First-principles data

compound	space group	functional	result
HfPd6Au5	#65	r²SCAN	EFG asymmetry parameter η at the Hf site 0.65; absolute value of the nuclear quadrupole coupling constant of hafnium 152 MHz; maximum hafnium nuclear quadrupole resonance (NQR) frequency 31.2 MHz
Ag6IrCl12	R-3	r²SCAN+rVV10	EFG asymmetry parameter η at the Ag site 0.69
Ba6AgAu	#148	r²SCAN	EFG asymmetry parameter η at the Ba site 0.17; EFG asymmetry parameter η at the Ag site 0.00
MoNi2Ir	I-4m2	r²SCAN	EFG asymmetry parameter η at the Mo site 0.00
La4RhAu	#124	r²SCAN	EFG asymmetry parameter η at the La site 0.53; EFG asymmetry parameter η at the Rh site 0.00
Ba2Cu2Si	R-3m	r²SCAN+rVV10	EFG asymmetry parameter η at the Ba site 0.00; EFG asymmetry parameter η at the Cu site 0.00
BaSr3Ca8	#8	r²SCAN	EFG asymmetry parameter η at the Ba site 1
Mg2MnIrO6	#146	r²SCAN+U	EFG asymmetry parameter η at the Mn site 0.00
Sc2PdAg	P4/mmm	r²SCAN	EFG asymmetry parameter η at the Ag site 0.00
HgB2F6	#15	r²SCAN+rVV10	EFG asymmetry parameter η at the B site 0.07
ordered K0.25Li0.75CaCl3	#204	r²SCAN+rVV10	EFG asymmetry parameter η at the Ca site 0.00; absolute value of the nuclear quadrupole coupling constant of calcium 0.327 MHz; maximum calcium nuclear quadrupole resonance (NQR) frequency 0.070 MHz; zz component of the Cl electric-field-gradient tensor in its principal axis system -3.35 ×10²¹ V/m²; EFG asymmetry parameter η at the Cl site 0.54; absolute value of the nuclear quadrupole coupling constant of chlorine 6.61 MHz
Mg2NiPd	#123	r²SCAN	EFG asymmetry parameter η at the Pd site 0.00; absolute value of the nuclear quadrupole coupling constant of palladium 4.46 MHz; maximum palladium nuclear quadrupole resonance (NQR) frequency 1.34 MHz